First-principles data

[r²SCAN] orthorhombic P2Pd4Y [Cmmm, No. 65]: interband imaginary permittivity ε″ at 3 eV = 11, interband imaginary permittivity ε″ at 5 eV = 5.2
[r²SCAN] melt-quenched amorphous 29.7Al2O3·55.1SiO2·15.2Y2O3 (remark: a learned potential made the glass): formation energy E_f = -3.182 eV atom⁻¹
[rVV10] ScHBrI [R3m]: crystal density = 4.798 g cm⁻³, avg. NN distance rNN = 2.526 angstrom, cell parameter a = 3.735 angstrom, c lattice constant = 21.73 angstrom, avg. NN distance at the Sc site (3 neighbors) = 2.157 angstrom
[TASK] rhombohedral Al2BaHfO6 [R-3, No. 148]: median energy of optical excitations = 13.03 eV
[r2SCAN+rVV10] monoclinic Br5CePr [P2_1/m, No. 11]: local magnetic moment on Ce excluding the Pr 4f moments = 1.26 μ_B, site moments without the 4f moments of Pr (Pr) = 0.14 μB
[r2SCAN+rVV10] triclinic Sc(OH)I2·5H2O [P-1, No. 2]: electron density-of-states effective mass = 4.5 m0, effective density of states in the conduction band at 300 K = 2.4e+20 per cm³, ΔE to next CB = 0.10 eV, mh* = 14 m0, density of states effective mass of holes = 13 m0, valence-band effective DOS at 300 K = 1.1e+21 per cm³
[r2SCAN+U] triclinic B4Mg3Mn5O16 [P1, No. 1]: mean-field critical temperature = 165 K, ΘCW = -37 K, spin-wave bandwidth = 34 meV
[RS-DDH] monoclinic SSeSi [C2/m, No. 12], external pressure of 1 GPa: theoretical minimum direct band gap = 4.229 eV